Simulation summary

r²SCAN predicts that cubic Sr-Ca-Au-Bi compound SrCaAuBi (F$\bar{4}$3m) has a wavenumber of the lowest-lying optical phonon at the Brillouin zone centre (negative if imaginary) of 38.06 cm^-1, an α$_{V}$/3 (300 K) of 24.00 ppm/K, a thermodynamic Grüneisen parameter γ$_{th}$ at 300 K of 2.194, a heat capacity C$_{p}$ at 300 K of 102.64 J/(mol K) and a standard entropy at 298.15 K of 206.08 J/(mol K).
r²SCAN gives Ti6Zn7 (R-3m) an energy above hull (E$_{hull}$) of 17 meV atom⁻¹, an E$_{coh}$ of 3.21 eV atom⁻¹, a D(E$_{F}$) of 0.60 per eV per atom, a Sommerfeld constant without mass enhancement of 18.2 mJ/(mol K²) and a mass per unit volume of 6.29 g/cm³.
r²SCAN, quasi-harmonic to first order, at constant pressure, with the electrons' part, if any predicts that ZrGeSi (Cmcm) has a constant-pressure heat capacity C$_{p}$ at 300 K computed with the r2SCAN functional of 69.3 J/(mol K).
PBEsol+DMFT predicts that the (11$\bar{2}$0) surface plane of rhombohedral LaFe$_{2}$Si (lanthanum iron silicide) (R$\bar{3}$m) (6.1 Å thin film) has a Sommerfeld coefficient γ of 91.16 mJ/(mol K²).
r²SCAN+rVV10 predicts that orthorhombic HgZnSe$_{2}$ (mercury zinc selenide) (Pmn2$_{1}$) has a S$_{vib}$ at 50 K of 39.6 J/(mol K), a S$_{vib}$ at 100 K of 80.4 J/(mol K), a S$_{vib}$ at 200 K of 138.4 J/(mol K), a S$_{vib}$ at 298 K of 176.0 J/(mol K), a S$_{vib}$ at 600 K of 244.4 J/(mol K) and a S$_{vib}$ at 1000 K of 294.8 J/(mol K).
r²SCAN+rVV10 predicts that rhombohedral PaOICl (R3m) has an energy above hull (E$_{hull}$) of 18 meV atom⁻¹, an E$_{coh}$ of 5.66 eV atom⁻¹, a D(E$_{F}$) of 0.05 per eV per atom, a Sommerfeld constant without mass enhancement of 0.48 mJ/(mol K²), a mass per unit volume of 7.01 g/cm³ and a formation enthalpy with spin-orbit coupling of -2.547 eV atom⁻¹.
PBEsol+DMFT gives cubic Ba$_{2}$TiTaO$_{6}$ (barium titanium tantalum oxide) (Fm$\bar{3}$m) (at p = 1.5 GPa) a Sommerfeld coefficient γ of 11.07 mJ/(mol K²).
r²SCAN gives La2SiO5 (C2/c) a heat capacity C$_{v}$ at 50 K of 30.4 J/(mol K), a heat capacity C$_{v}$ at 100 K of 72.0 J/(mol K), a heat capacity C$_{v}$ at 200 K of 123.2 J/(mol K), a heat capacity C$_{v}$ at 298 K of 150.4 J/(mol K), a heat capacity C$_{v}$ at 600 K of 182.4 J/(mol K) and a heat capacity C$_{v}$ at 1000 K of 192.8 J/(mol K).
r²SCAN gives Cu5Sn4 with Pt on 5 of 15 Cu sites a relative formation volume of -7.15 %, a Δ$_{f}$H of -0.281 eV/atom and an energy above the convex hull of competing phases of 0.017 eV/atom.
r²SCAN predicts that Y5Hf3N8 (R-3m) has an energy above hull (E$_{hull}$) of 7 meV atom⁻¹, an E$_{coh}$ of 6.85 eV atom⁻¹, a D(E$_{F}$) of 0.20 per eV per atom, a Sommerfeld constant without mass enhancement of 7.7 mJ/(mol K²), a mass per unit volume of 8.54 g/cm³ and a formation enthalpy with spin-orbit coupling of -1.971 eV atom⁻¹.
r²SCAN predicts that hexagonal Co$_{3}$Ge (cobalt germanide) (P6$_{3}$/mmc) has an energy above hull (E$_{hull}$) of 117 meV atom⁻¹, an E$_{coh}$ of 4.45 eV atom⁻¹, a D(E$_{F}$) of 0.86 per eV per atom, a Sommerfeld constant without mass enhancement of 8.16 mJ/(mol K²) and a mass per unit volume of 9.18 g/cm³.
r²SCAN+U+rVV10 gives monoclinic TiCl$_{3}$ (titanium chloride) (C2/c) a S$_{vib}$ at 50 K of 14.0 J/(mol K), a S$_{vib}$ at 100 K of 41.2 J/(mol K), a S$_{vib}$ at 200 K of 89.6 J/(mol K), a S$_{vib}$ at 298 K of 124.4 J/(mol K), a S$_{vib}$ at 600 K of 190.8 J/(mol K) and a S$_{vib}$ at 1000 K of 241.2 J/(mol K). In the lab, TiCl3 (trigonal) shows a standard entropy of 139.7 J/(mol K) (298 K).
PBEsol+DMFT gives tetragonal VGe$_{2}$ (vanadium germanide) (I4/mmm) (shear strain of +3.6% between the [001] and [110] directions) a Sommerfeld coefficient γ of 3.672 mJ/(mol K²).
r²SCAN gives orthorhombic Sc-Hf-Co compound Sc$_{3}$HfCo$_{4}$ (Pmmm) an energy above hull (E$_{hull}$) of 0.0 meV atom⁻¹, an E$_{coh}$ of 5.01 eV atom⁻¹, a D(E$_{F}$) of 0.36 per eV per atom, a Sommerfeld constant without mass enhancement of 6.72 mJ/(mol K²), a mass per unit volume of 7.33 g/cm³ and a formation enthalpy with spin-orbit coupling of -0.347 eV atom⁻¹.
r²SCAN gives trigonal MgZrTeO$_{6}$ (P$\bar{3}$1c) a heat capacity C$_{v}$ at 50 K of 20.7 J/(mol K), a heat capacity C$_{v}$ at 100 K of 59.4 J/(mol K), a heat capacity C$_{v}$ at 200 K of 126.0 J/(mol K), a heat capacity C$_{v}$ at 298 K of 165.6 J/(mol K), a heat capacity C$_{v}$ at 600 K of 206.1 J/(mol K) and a heat capacity C$_{v}$ at 1000 K of 217.8 J/(mol K).
harmonic phonons (r²SCAN+U, with PBEsol+U's Born charges) predicts that LiNiAsO4 (P4122) has a r2SCAN+U top-to-bottom frequency ratio of the first phonon gap (1 if gapless) of 1.32, an E$_{ZPE}$ (r²SCAN+U) of 75.6 meV atom⁻¹, a vibrational contribution to the entropy at T = 298 K from r2SCAN with a Hubbard U correction of 110.6 J/(mol K) and a vibrational heat capacity C$_{v}$ at 298 K from r2SCAN+U harmonic phonons of 126.0 J/(mol K).